First-principles data

Task: estimate the DFT (r2SCAN) result for rhombohedral Pd12ULi6 [R-3].
Answer: incompressibility 105 GPa